First-principles data

PET-OMat-S (machine-learned potential) predicts that CdHgSe2 (P-4m2, no. 115) has a shear modulus (Hill average) of 14.75 GPa, a Young's modulus (Hill average) of 39.67 GPa, an elastic constant C11 of 67.27 GPa, an elastic constant C12 of 23.91 GPa, an elastic constant C13 of 36.94 GPa and an elastic constant C33 of 53.01 GPa.

PBEsol gives Zr2VSi2Ge (Cmmm, no. 65) a formation energy of -0.49 eV/atom.

r2SCAN gives Hf2Ta2C3 (C2/m) a calculated band gap of 0.00 eV.

HSE06 with spin–orbit coupling predicts that holes in SrCaB5O9Cl·H2O (P1) has a Seebeck coefficient at 900 K (doping 1e+18 per cm³) of 789 μV/K, a Seebeck coefficient at 900 K (doping 1e+19 per cm³) of 590 μV/K, a Seebeck coefficient at 900 K (doping 1e+20 per cm³) of 392 μV/K and a Seebeck coefficient at 900 K (doping 1e+21 per cm³) of 192 μV/K.